Simulation summary

We ran DFT-HSE06 on Lu3(SeO3)4F (P63, No. 173) and found that its computed direct gap Eg^dir is 6.25 eV and its computed SOC-corrected band gap is 6.19 eV.
We ran DFT-r2SCAN on ScSeS (C2/m, No. 12) and found that its E above hull is 63 meV per atom, its cohesive energy is 4.87 eV atom⁻¹ and its volumetric mass density is 3.80 g/cm3.
We ran HSE06 with spin–orbit coupling on mobile electrons in Zr2TiSe6 (C2/m, No. 12) and found that its maximum PF/τ at 300 K is 18 ×10¹⁰ W/(m K² s), its maximum PF/τ at 600 K is 47 ×10¹⁰ W/(m K² s) and its maximum PF/τ at 900 K is 72 ×10¹⁰ W/(m K² s).
We ran r2SCAN+rVV10 on Ag2CdGeTe2Se2 (Fmm2, No. 42) and found that its K0 is 48 GPa.
We ran DFT-r2SCAN on Mo2O4(P2O7) (Pnma, No. 62) and found that its energy spacing of the two uppermost valence bands is 0.00 eV.
We ran r2SCAN+rVV10 on C12H8AgN3O5 (P-1, No. 2) and found that its occupation n_2p per N atom is 3.1, its normalized first moment of the occupied N 2p projected density of states about the VBM is -6.32 eV, its occupation n_1s per H atom is 0.6 and its normalized first moment of the occupied H 1s projected density of states about the VBM is -6.70 eV.
When NbCoPd4 (Amm2, No. 38) (double counting: fixed, bands: r2scan, kelvin: 600) is calculated with r2SCAN+DMFT at 600 K with a fixed double counting, paramagnetic, the paramagnetic DMFT band gap is 0.0 eV, the DMFT mass enhancement 1/Z is 1.49, the DMFT Sommerfeld coefficient Cel/T per formula unit is 12.2 mJ/(mol K²), the largest persistent on-site moment along one axis in the paramagnetic DMFT solution is 0.51 Bohr magnetons and the largest single-axis instantaneous local moment from dynamical mean-field theory is 1.72 Bohr magnetons.
When a F substitutional on Te in Ag2ZnSiTe4 (I-4, No. 82) (in the growth that favours it most) is calculated with r2SCAN+rVV10 with HSE06 band edges, the E_form (EF at midgap) is 2.06 eV.
We ran DFT-PBEsol on a neutral Ta vacancy (14-fold site) in Ta3Ru4Cu (Pmmm) (32-atom cell) and found that its near-Fermi-level density of states (DOS, window half-width ≈ 0.4 eV) is 0.555 states/eV per atom.
When an Im-3m Cs (110)/Fd-3m YPt2 (110) stack is calculated with r2SCAN+rVV10, the work per unit area to separate the interface into two free surfaces is 1.02 J/m², the shortest distance across the interface is 3.48 Å and the work function of Cs minus that of YPt2 is -2.34 eV.
When Mg2VO3 (I4/mmm, No. 139) (temperature: 300) is calculated with DFT-r2SCAN (remark: without scattering by spins), the lattice thermal conductivity along the most conductive direction at 300 K (BTE, r2SCAN) is 38.66 W/m-K, the r2SCAN-BTE orientationally averaged lattice thermal conductivity at 300 K in the isotopically pure limit is 34.70 W/m-K, the aa component of the lattice thermal conductivity tensor at 300 K (BTE with r2SCAN force constants) is 38.66 W/m-K, the κ_lat,b (300 K, BTE, r2SCAN) is 38.66 W/m-K and the κph ∥ c (300 K, BTE, r2SCAN) is 22.79 W/m-K.
We ran DFT-r2SCAN on Ru4IrGa5 (P4/mmm, No. 123) and found that its absorption cross section per unit volume of a small sphere in water from 400 to 700 nm is 18 μm²/μm³ and its absorption cross section per unit volume of a small sphere in water from 700 to 1350 nm is 10 μm²/μm³.
We ran r2SCAN+rVV10 on C6H8FNO2 (P41, No. 76) and found that its m* of holes parallel to the (001) plane is 20 m_0 and its mh* along c is 14 m_0.
We ran DFT-r2SCAN on Zr4IrBi2 (I4/mcm, No. 140) and found that its ε2^inter(0.5 eV) is 36, its ε2^inter(0.75 eV) is 36, its ε2^inter(1 eV) is 26, its ε2^inter(1.25 eV) is 26, its ε2^inter(1.5 eV) is 24 and its ε2^inter(2 eV) is 20.
We ran DFT-r2SCAN on LaNbSi3 (P63/mmc) and found that its R(450 nm) is 49 %, its R(550 nm) is 49 %, its R(633 nm) is 50 % and its R(650 nm) is 50 %.
When ordered HfSe1.5S1.5 (Pm, No. 6) is calculated with HSE06 with spin–orbit coupling, the intrinsic carrier concentration ni at T = 600 K is 8e+14 cm^-3 and the intrinsic carrier concentration ni at T = 900 K is 7.8e+16 cm^-3.
When ZnInGaTe2Se2 (P1) is calculated with DFT-r2SCAN, the powder SHG coefficient is 52.3 pm/V, the maximum second-order NLO coefficient d for co-polarized fundamental and SH waves is 80.2 pm/V and the Miller's rule coefficient Δ is 0.166 pm/V.
We ran DFT-HSE06 on HfPt2Au (I4/mmm, No. 139) (-0.5% biaxial strain in the (001) plane) (remark: without LO-TO splitting) and found that its maximum zone-center phonon frequency (no LO-TO splitting) is 152 cm^-1.
When Mg3BN3 (P4/mmm, No. 123) (-1.5% biaxial strain in the (001) plane) is calculated with vdW-DF-cx, the lowest ω_opt(Γ) (< 0 if imaginary) is 145.3 cm^-1.
When AgBF4 (Pnma, No. 62) is calculated with r2SCAN shifted to the HSE06 gap, the refractive index in the long-wavelength limit is 1.48, the high-frequency dielectric constant ε∞ is 2.20, the refractive index at a wavelength of 589 nm is 1.49, the optical anisotropy Δn in the long-wavelength limit is 0.002, the birefringence (λ = 589 nm) is 0.002 and the Abbe number (νd) is 100.
When BiNO2F6 (Cmmm, No. 65) (at 3 GPa) is calculated with HSE06+D3, the lowest ω_opt(Γ) (< 0 if imaginary) is -41.80 cm^-1.
We ran r2SCAN+rVV10 on 121Sb Mössbauer spectroscopy of Ca2ZnBiSb (Pmmn, No. 59) and found that its Sb isomer shift relative to InSb is 1.33 mm/s, its electric quadrupole interaction parameter eQV_zz for antimony is -7.97 mm/s, its electric field gradient Vzz at Sb is 18.2 ×10²¹ V/m² and its asymmetry parameter of the electric field gradient at Sb is 0.37.
When MnGeO4 (Cmmm, No. 65) (at 300 K) is calculated with r2SCAN+U, the frequency at 50% cumulative lattice thermal conductivity is 133 cm^-1 and the frequency at 90% cumulative lattice thermal conductivity is 306 cm^-1.
We ran DFT-r2SCAN on Ni3Mn3S8 (R-3m) and found that its mean Bader atomic volume of nickel is 11.6 Å³, its mean Bader atomic volume of manganese is 9.3 Å³ and its mean Bader atomic volume of sulfur is 20.3 Å³.
We ran DFT-r2SCAN on a random alloy of HfMn1.5Al0.5 (P63/mmc) and found that its formation energy is -0.3 eV atom⁻¹.
We ran DFT-r2SCAN on Y2RuIr (P4/mmm) and found that its free-carrier plasma energy without interband screening is 5.79 eV, its minimum unscreened plasma energy over polarizations is 5.73 eV, its lowest plasmon energy is 11.53 eV, its plasmonic figure of merit −ε′/ε″ at 633 nm is 0.38, its solar absorptance at zero transmittance is 38 % and its luminous transmittance T_lum for a 10 nm thin film is 40 %.
We ran DFT-r2SCAN on LiBeN (P21/c) (remark: without LO-TO splitting) and found that its maximum zone-center phonon frequency (no LO-TO splitting) is 1040 cm^-1.
We ran DFT-r2SCAN on HfZrAu (I4mm, No. 107) and found that its absorption cross section per unit volume of a small sphere in water from 400 to 700 nm is 13 μm²/μm³ and its absorption cross section per unit volume of a small sphere in water from 700 to 1350 nm is 4.7 μm²/μm³.
When NdRh3Si2 (P6/mmm) is calculated with DFT-r2SCAN, the mean Bader atomic volume of neodymium is 18.6 Å³, the mean Bader atomic volume of rhodium is 18.5 Å³ and the mean Bader atomic volume of silicon is 11.8 Å³.
We ran DFT-r2SCAN on Ti3ZnIn (C2/m, No. 12) and found that its density of electronic states at εF is 0.62 per eV per atom.
We ran r2SCAN with HSE06 band edges on Mg on Nd's site in NdSF (P4/nmm) (remark: further charges may be stable) and found that its number of unpaired non-4f electrons (q = 0) is 1 and its number of unpaired non-4f electrons (q = -1) is 0.00.
We ran DFT-r2SCAN on Y4RhSeS2 (P2/m, No. 10) and found that its absorption cross section per unit volume of a small sphere in water from 400 to 700 nm is 18 μm²/μm³ and its absorption cross section per unit volume of a small sphere in water from 700 to 1350 nm is 14 μm²/μm³.